Calculated properties

[r2SCAN+rVV10] Ir2OS3 (Cm) (remark: the magnetic order is undecided): total magnetic moment = 0.15 μB per formula unit
[r²SCAN] zirconia (P-421m): magnetic moment = 0.00 μB/formula unit
[r²SCAN] Cd3Sc2Ge3O12 (Ia-3d): net moment per formula unit = 0.00 μB
[GGA-PBE] KYbCl3 (Pnma): net moment per formula unit = 0.00 μB
[r²SCAN] ZrTaB4 (Immm): magnetic moment = 0.00 μB per formula unit
[r²SCAN] CoAlO3 (R32): magnetic moment per formula unit = 0.00 μB
[LAK] KOs2O6 (Fd-3m) (remark: in its own antiferromagnetic order): magnetic moment = 0.00 μB/formula unit
[r²SCAN] Nb2Co (P-3m1) (remark: another spin order may be lower): net moment per formula unit = 1.31 μB
[r²SCAN] LaGaSb2 (I-42d): total magnetic moment per formula unit = 0.00 μB
[r²SCAN] Zn4Se3S (R3m): net magnetic moment per f.u. = 0.00 μ_B
[r²SCAN] YTiN2 (P4/nmm): total magnetic moment per formula unit = 0.00 μB
[GGA-PBEsol] CoCu5Al (I4mm) (remark: another spin order may be lower): total magnetic moment = 1.56 μB per formula unit
[r²SCAN] Si(CN2)2 (Pn-3m): net magnetic moment = 0.00 μB per formula unit
[PBEsol+SOC] UPd2Ge2 (I4/mmm) (remark: not the ground state): total spin moment = 1.72 μB/formula unit
[r²SCAN] La4ThSb5 (I4/m): total magnetic moment = 0.00 μB per formula unit
[GGA-PBEsol] MnPt4Co5 (P4/m) (remark: another spin order may be lower): net magnetic moment = 13.32 μB/formula unit
[r2SCAN+rVV10] CsScSeS (R3m): magnetic moment = 0.00 μB per formula unit
[r²SCAN] L10 iron platinum (P4/mmm): magnetic moment per formula unit = 3.56 μB
[r²SCAN] EuMg2Al2N4 (Cm): magnetic moment = 7.00 μB per formula unit
[HSE06+D3] CoGa2VTe6 (P-3m1) (remark: the magnetic order is undecided): total magnetic moment = 2.88 μB per formula unit
[r²SCAN] Cr2RuC2 (Cmcm): net magnetic moment = 0.00 μB/formula unit
[r²SCAN] CaRe6Si4 (P-6m2): magnetic moment = 0.00 μB per formula unit
[GGA-PBE] Ru2VSi (Fm-3m) (remark: in its own antiferromagnetic order): net moment = 0.00 μB/formula unit
[r²SCAN] LuHf2N2 (R-3m): total spin moment = 0.00 μB per formula unit
[r²SCAN] alpha-cristobalite silica: net moment per formula unit = 0.00 μB
[r2SCAN+rVV10] MnC2O6 (P21/c): magnetic moment = 3.00 μB/formula unit
[r²SCAN] MnCuAl2 (P4/mmm): magnetic moment = 2.83 μB/formula unit
[r²SCAN] Sn3Se2S4 (P-3m1): total magnetic moment = 0.00 μB/formula unit
[r²SCAN] CsLiMgH4 (P-6): net moment = 0.00 μB/formula unit
[GGA-PBEsol] Mn2Fe3Co5 (P4/mmm) (remark: doubtful; another spin order may be lower): magnetic moment = 7.98 μB/formula unit
[r2SCAN+rVV10] BaScSi (P4/nmm): total magnetic moment = 0.8 μB/formula unit
[GGA-PBE] Ta3Mn4C7 (Cmcm) (remark: another spin order may be lower): magnetic moment = 2.16 μB per formula unit